When monoclinic Os4Sr7O19 (space group C2/m) is calculated with r2SCAN, the nearest-neighbour Os–O distance is 1.81 angstrom and the nearest-neighbour Sr–O distance is 2.50 angstrom.

We ran r2SCAN on monoclinic PaGaSr2O6 (space group P2_1/c) and found that its nearest-neighbour Ga–O distance is 2.01 angstrom, its nearest-neighbour Pa–O distance is 2.16 angstrom and its nearest-neighbour Sr–O distance is 2.55 angstrom.

We ran r2SCAN on hexagonal Ni12Ce2P7 (space group P-6) and found that its nearest-neighbour Ni–P distance is 2.13 angstrom and its nearest-neighbour Ce–P distance is 2.91 angstrom.

When monoclinic ReK2O4 (space group C2/m) is calculated with r2SCAN, the nearest-neighbour Re–O distance is 1.78 angstrom and the nearest-neighbour K–O distance is 2.69 angstrom.

When cubic BiSr4Te3 (space group Pm-3m) is calculated with r2SCAN+rVV10, the nearest-neighbour Sr–Bi distance is 3.35 angstrom and the nearest-neighbour Sr–Te distance is 3.35 angstrom.

When orthorhombic MgCuRbF6 (space group Imma) is calculated with r2SCAN, the nearest-neighbour Cu–F distance is 1.87 angstrom, the nearest-neighbour Mg–F distance is 1.93 angstrom and the nearest-neighbour Rb–F distance is 2.92 angstrom.

We ran r2SCAN on cubic Cr3Nb3N (space group Fd-3m) and found that its nearest-neighbour Nb–N distance is 2.17 angstrom and its shortest Cr–Cr distance is 2.45 angstrom.

When tetragonal Rh2KAs2 (space group I4/mmm) is calculated with r2SCAN, the nearest-neighbour Rh–As distance is 2.43 angstrom and the nearest-neighbour K–As distance is 3.45 angstrom.

When K2TlPaSe4 (space group P2/m) is calculated with r2SCAN+rVV10, the nearest-neighbour Pa–Se distance is 2.69 angstrom, the nearest-neighbour K–Se distance is 3.18 angstrom and the nearest-neighbour Tl–Se distance is 3.18 angstrom.

When monoclinic CuAgO2 (space group P2/m) is calculated with r2SCAN+U, the nearest-neighbour Cu–O distance is 1.93 angstrom and the nearest-neighbour Ag–O distance is 2.15 angstrom.

When TiPd7Cu4 (space group P-3m1) is calculated with r2SCAN, the shortest Cu–Cu distance is 2.48 angstrom, the nearest-neighbour Ti–Pd distance is 2.49 angstrom and the nearest-neighbour Pd–Cu distance is 2.55 angstrom.

We ran r2SCAN+rVV10 on triclinic C17H13ClO6 (space group P-1) and found that its nearest-neighbour C–H distance is 1.08 angstrom, its nearest-neighbour C–O distance is 1.19 angstrom, its shortest C–C distance is 1.38 angstrom and its nearest-neighbour C–Cl distance is 1.80 angstrom.

We ran r2SCAN on monoclinic Ir4NaS8 (space group Cm) and found that its nearest-neighbour Ir–S distance is 2.27 angstrom and its nearest-neighbour Na–S distance is 2.80 angstrom.

We ran r2SCAN on orthorhombic PdRhZr2 (space group Pmc2_1) and found that its nearest-neighbour Zr–Rh distance is 2.67 angstrom and its nearest-neighbour Zr–Pd distance is 2.78 angstrom.

We ran r2SCAN on tetragonal CrMo3W4 (space group P4/mmm) and found that its nearest-neighbour W–Cr distance is 2.66 angstrom and its nearest-neighbour W–Mo distance is 2.72 angstrom.

We ran r2SCAN on tetragonal Al4Ru5Ti (space group P4/mmm) and found that its nearest-neighbour Ru–Al distance is 2.58 angstrom and its nearest-neighbour Ti–Ru distance is 2.61 angstrom.